Computed values

PBEsol+DMFT run on HRhTe2 (space group Pmn21, orthorhombic) finished: largest lasting moment of a d shell in the paramagnet = 0.038 μB, largest instantaneous moment of a d shell = 1.101 μB, mass enhancement of the quasiparticles = 1.041
HSE06+BSE run on Ca3NiO4 (space group R-3c, rhombohedral) finished: binding energy of the lowest direct exciton = 2.807 eV
r2SCAN meta-GGA run on Mn2Al3 (space group I4/mmm, tetragonal) finished: log moment slope with log volume = 0.84, hydrostatic bulk modulus = 107 GPa
HSE06+D3 run on O (space group P3221, trigonal) finished: density = 2.097 g/cm³, mean distance to the nearest neighbour = 1.404 Å, lattice constant a = 6.606 Å, lattice constant c = 3.017 Å, mean distance from the O site to its 2 nearest neighbours = 1.404 Å [experimental value: O2 (solid): density = 1.542 g/cm³ (4.2 K)]